DFT results

Q: What does r2SCAN+rVV10 give for C11H7BF9N3 (space group P2_1, monoclinic)?
A: The conduction-band density-of-states effective mass is 9.9 m_e, the electron effective density of states (Nc) at 300 K is 7.8e+20 cm^-3, the E_CB2 − E_CB1 is 0.00 eV, the density-of-states mass md* for holes is 22 m_e, the hole effective density of states (Nv) at 300 K is 2.6e+21 cm^-3 and the valence-band separation Ev1 − Ev2 is 0.00 eV.

Task: estimate the r2SCAN+rVV10 result for TlZnInBr4 (space group P2_1/m, monoclinic).
Answer: conduction-band density-of-states effective mass 0.86 m_e, electron effective density of states (Nc) at 300 K 2e+19 cm^-3, E_CB2 − E_CB1 0.17 eV, effective mass of a hole (m*h) 1.2 m_e, density-of-states mass md* for holes 2.0 m_e and hole effective density of states (Nv) at 300 K 7.2e+19 cm^-3

Q: What does r2SCAN meta-GGA give for alpha-zinc borate phosphate?
A: The conduction-band density-of-states effective mass is 0.45 m_e, the electron effective density of states (Nc) at 300 K is 7.5e+18 cm^-3, the E_CB2 − E_CB1 is 2.33 eV, the effective mass of a hole (m*h) is 2.3 m_e, the density-of-states mass md* for holes is 4.5 m_e and the hole effective density of states (Nv) at 300 K is 2.4e+20 cm^-3.

Task: estimate the r2SCAN meta-GGA result for Cs2HfMo3O12 (space group C2/c, monoclinic).
Answer: conduction-band density-of-states effective mass 4.3 m_e, electron effective density of states (Nc) at 300 K 2.3e+20 cm^-3, E_CB2 − E_CB1 0.01 eV, effective mass of a hole (m*h) 11 m_e, density-of-states mass md* for holes 13 m_e and hole effective density of states (Nv) at 300 K 1.2e+21 cm^-3